orthorhombic Zr3RhN (Cmcm)
functional: r2SCAN, harmonic, at constant volume
harmonic phonon specific heat Cph at 298 K using the r2SCAN functional: 112.0 J/(mol K)